First-principles data

| Crystal | Symmetry | Method | Cell volume (Z = 4) [Å³] | Volume per atom [Å³] |
|---|---|---|---|---|
| BaAuF$_5$ | Cmme | r2SCAN | 472.6 | 16.88 |